DFT results

r2SCAN+rVV10 predicts that CsErGeSe3 (P21/m) has a Ge NQCC (absolute value) of 39.9 MHz and a highest-frequency Ge NQR line of 6.59 MHz. r2SCAN meta-GGA predicts that Ca3HfSi2O9 (P21/c) has an elastic tensor component C44 of 62.4 GPa, an elastic tensor component C55 of 61.5 GPa, an elastic tensor component C66 of 60.8 GPa, an elastic tensor component C15 of 18.7 GPa, an elastic tensor component C25 of -8.6 GPa and an elastic tensor component C35 of 3.2 GPa. r2SCAN+SOC gives KYPo2 (R-3m) a valence-band spin-splitting energy of 0.00 meV, a valence-band spin-splitting constant of 0.00 eV Å, a CB spin splitting of 0.00 meV and a coefficient α of the linear-in-k spin splitting in the conduction band of 0.00 eV Å. r2SCAN with HSE06 band edges predicts that interstitial Pt in Na2PtSe2 (Cmc21) (in the growth that favours it most) (remark: further charges may be stable) has a formation energy in the +2 charge state with the Fermi level at the valence band maximum of 0.82 eV, a formation energy in the +1 charge state with the Fermi level at the valence band maximum of 0.90 eV and a formation energy in the 0 charge state with the Fermi level at the valence band maximum of 1.48 eV. r2SCAN meta-GGA gives Pu2RhCu3 (R-3m) a DOS at the Fermi level of 0.81 per eV per atom. HISS predicts that Hf2NbSi (P4/mmm) (on the lattice of Hf2NbGa) has a N(E) within ~0.2 eV of EF of 0.641 states/eV per atom and a ⟨vF⟩ of 3.913 10⁵ m/s. r2SCAN meta-GGA predicts that Rb2Pb2Si2O7 (P-3m1) has an E_above_hull of 0.0 meV per atom, an E_coh per atom of 5.13 eV atom⁻¹, a ρ_calc of 5.59 g/cm^3 and an E_form (SOC) of -2.295 eV atom⁻¹. HSE06 hybrid DFT gives Ga3AsSe3 (Cm) a theoretical band gap of 1.31 eV. Experimentally, Ga2.25As0.75Se2.25 (alloy, sphalerite, F-43m) has a band gap of 1.7 eV (conductivity and Hall vs temperature). GGA-PBEsol predicts that VPt5 (Cmmm) has a polycrystalline P-wave velocity of 4.666 km/s, a transverse sound velocity vt of the polycrystalline aggregate of 2.350 km/s and a θD from elastic constants of 320.9 K. r2SCAN meta-GGA predicts that Pb4Zn2Si3O11(SO4) (P21) has a minimum S–O interatomic distance of 1.46 angstrom, a minimum Si–O interatomic distance of 1.61 angstrom, a minimum Zn–O interatomic distance of 1.92 angstrom and a minimum Pb–O interatomic distance of 2.30 angstrom. r2SCAN+rVV10 predicts that K4CuIn5Se10 (P-1) has a net magnetic moment μ of 0.00 Bohr magnetons per atom. HSE06+BSE predicts that SrNiSO6 (P312) (-0.5% biaxial strain in the (0001) plane) has a lowest dipole-allowed exciton energy of 2.377 eV.